First-principles data

Zr3Ir4 (space group R-3); r2SCAN meta-GGA; unscreened plasma energy of the conduction electrons: 2.91 eV; minimum unscreened plasma energy over polarizations: 2.76 eV; first (lowest) plasmon energy: 13.59 eV; αs (opaque sample): 41 %; T_lum (film thickness 10 nm): 21 %; hyperbolic window width: 0.00 eV
Ni7AsP2 (space group I4/mmm); r2SCAN meta-GGA; unscreened plasma energy of the conduction electrons: 4.09 eV; minimum unscreened plasma energy over polarizations: 2.15 eV; first (lowest) plasmon energy: 21.05 eV; −ε′/ε″ (633 nm): 0.23; αs (opaque sample): 40 %; T_lum (film thickness 10 nm): 29 %